Simulation summary

DFT-PBEsol gives B1 Pd2 (space group I4₁/amd) a volume of the unit cell (Z = 4) of 150.5 Å³ and a volume per atom of 12.54 Å³.

DFT-r2SCAN gives Rh8 Ru1 (space group I4/mmm) a unit cell volume (Z = 2) of 246.4 Å³ and a volume per atom of 13.69 Å³.

r2SCAN+D4 gives HgC4F6 (space group P-1) a conventional cell volume (11 atoms) of 153.7 Å³.

DFT-r2SCAN gives yttrium indate (YInO₃) (space group R3̄) a unit cell volume (hexagonal axes, Z = 6) of 409.5 Å³.